With r²SCAN, we obtain for Rb2NbO2F3 (Pnma) a formation energy relative to the convex hull of 0.0 meV atom⁻¹, an E_coh per atom of 5.13 eV atom⁻¹ and a mass density of 4.21 g cm⁻³.